TeSO4 in C2/c, no. 15 was studied in rev-vdW-DF2, where its unit cell volume equals 446.8 Å³ and its number of formula units Z equals 4. Within PBEsol, BaFe2HfO6 in R3, no. 146 is found to have a unit cell volume (hexagonal axes, 30 atoms) of 362.2 Å³. NaCd2 in Fd-3m, no. 227 was studied in PBE, where its unit cell volume (Z = 8) equals 611.5 Å³. NiCrRhO4 in Imma, no. 74 was studied in r2SCAN+U, where its unit cell volume equals 295.4 Å³ and its number of formula units Z equals 4.